{"compound": "Mg₂InN", "space_group": "Cmcm, No. 63", "method": "r²SCAN", "energy above hull [meV/atom]": 61, "cohesive energy [eV/atom]": 3.21, "states at Fermi level [per eV per atom]": 0.11, "unenhanced Sommerfeld coefficient [mJ/(mol K²)]": 1.04, "density [g/cm³]": 4.39}
{"compound": "Ba₃PaRu₂O₉", "space_group": "P3̄m1, No. 164", "method": "r²SCAN", "energy above hull [meV/atom]": 21, "cohesive energy [eV/atom]": 6.01, "states at Fermi level [per eV per atom]": 0.12, "unenhanced Sommerfeld coefficient [mJ/(mol K²)]": 4.2, "density [g/cm³]": 7.70, "formation energy with spin-orbit coupling [eV/atom]": -2.644}
{"compound": "La₂Pt₂Ag₃", "space_group": "C2/m, No. 12", "method": "r²SCAN", "energy above hull [meV/atom]": 58, "cohesive energy [eV/atom]": 4.65, "states at Fermi level [per eV per atom]": 0.44, "unenhanced Sommerfeld coefficient [mJ/(mol K²)]": 7.21, "density [g/cm³]": 10.6, "formation energy with spin-orbit coupling [eV/atom]": -0.653}
{"compound": "Co3Zn2Ge", "space_group": "C2/m", "method": "r²SCAN", "energy above hull [meV/atom]": 56, "cohesive energy [eV/atom]": 3.52, "states at Fermi level [per eV per atom]": 0.35, "unenhanced Sommerfeld coefficient [mJ/(mol K²)]": 4.92, "density [g/cm³]": 9.05}
{"compound": "Nb₃WSe₈", "space_group": "Cm, No. 8", "method": "r2SCAN+rVV10", "energy above hull [meV/atom]": 9, "cohesive energy [eV/atom]": 5.10, "states at Fermi level [per eV per atom]": 0.20, "unenhanced Sommerfeld coefficient [mJ/(mol K²)]": 5.8, "density [g/cm³]": 6.93, "formation energy with spin-orbit coupling [eV/atom]": -0.897}
{"compound": "La2Tc2Br", "space_group": "P63/mmc", "method": "r2SCAN+rVV10", "energy above hull [meV/atom]": 0.0, "cohesive energy [eV/atom]": 5.39, "states at Fermi level [per eV per atom]": 0.45, "unenhanced Sommerfeld coefficient [mJ/(mol K²)]": 5.30, "density [g/cm³]": 7.01}
{"compound": "BaAuInGe2", "space_group": "I4mm", "method": "r²SCAN", "energy above hull [meV/atom]": 57, "cohesive energy [eV/atom]": 3.61, "states at Fermi level [per eV per atom]": 0.32, "unenhanced Sommerfeld coefficient [mJ/(mol K²)]": 3.75, "density [g/cm³]": 8.00, "formation energy with spin-orbit coupling [eV/atom]": -0.503}
{"compound": "Pt₁₂Al₃Sb", "space_group": "P4/mmm, No. 123", "method": "r²SCAN", "energy above hull [meV/atom]": 23, "cohesive energy [eV/atom]": 5.69, "states at Fermi level [per eV per atom]": 0.44, "unenhanced Sommerfeld coefficient [mJ/(mol K²)]": 16.6, "density [g/cm³]": 17.39, "formation energy with spin-orbit coupling [eV/atom]": -0.568}
{"compound": "ScPd₆Pt", "space_group": "P4/mmm, No. 123", "method": "r²SCAN", "energy above hull [meV/atom]": 53, "cohesive energy [eV/atom]": 4.73, "states at Fermi level [per eV per atom]": 1.00, "unenhanced Sommerfeld coefficient [mJ/(mol K²)]": 18.88, "density [g/cm³]": 11.88, "formation energy with spin-orbit coupling [eV/atom]": -0.448}
{"compound": "Sc₃Te₄", "space_group": "C2/m, No. 12", "method": "r2SCAN+rVV10", "energy above hull [meV/atom]": 5, "cohesive energy [eV/atom]": 4.69, "states at Fermi level [per eV per atom]": 0.33, "unenhanced Sommerfeld coefficient [mJ/(mol K²)]": 5.46, "density [g/cm³]": 5.37, "formation energy with spin-orbit coupling [eV/atom]": -1.440}
{"compound": "FeNi₁₂Rh₅", "space_group": "Cmmm, No. 65", "method": "r²SCAN", "energy above hull [meV/atom]": 24, "cohesive energy [eV/atom]": 4.88, "states at Fermi level [per eV per atom]": 0.88, "unenhanced Sommerfeld coefficient [mJ/(mol K²)]": 37.3, "density [g/cm³]": 10.05}
{"compound": "ScHf₃Ni₄", "space_group": "Pm, No. 6", "method": "r²SCAN", "energy above hull [meV/atom]": 12, "cohesive energy [eV/atom]": 5.70, "states at Fermi level [per eV per atom]": 0.66, "unenhanced Sommerfeld coefficient [mJ/(mol K²)]": 12.48, "density [g/cm³]": 10.52, "formation energy with spin-orbit coupling [eV/atom]": -0.486}
{"compound": "YCo₃Cu₂", "space_group": "P6/mmm, No. 191", "method": "r²SCAN", "energy above hull [meV/atom]": 43, "cohesive energy [eV/atom]": 4.44, "states at Fermi level [per eV per atom]": 0.44, "unenhanced Sommerfeld coefficient [mJ/(mol K²)]": 6.24, "density [g/cm³]": 7.72}
{"compound": "Mn₃FeB₄", "space_group": "Pm, No. 6", "method": "r²SCAN", "energy above hull [meV/atom]": 3, "cohesive energy [eV/atom]": 5.31, "states at Fermi level [per eV per atom]": 0.36, "unenhanced Sommerfeld coefficient [mJ/(mol K²)]": 6.72, "density [g/cm³]": 6.62}
{"compound": "Y₂MgCo₅B₂", "space_group": "P4/mbm, No. 127", "method": "r²SCAN", "energy above hull [meV/atom]": 150, "cohesive energy [eV/atom]": 4.76, "states at Fermi level [per eV per atom]": 0.49, "unenhanced Sommerfeld coefficient [mJ/(mol K²)]": 11.5, "density [g/cm³]": 6.68}
{"compound": "AuZnGa₂", "space_group": "P2₁/m, No. 11", "method": "r²SCAN", "energy above hull [meV/atom]": 68, "cohesive energy [eV/atom]": 2.75, "states at Fermi level [per eV per atom]": 0.25, "unenhanced Sommerfeld coefficient [mJ/(mol K²)]": 2.36, "density [g/cm³]": 9.60, "formation energy with spin-orbit coupling [eV/atom]": -0.124}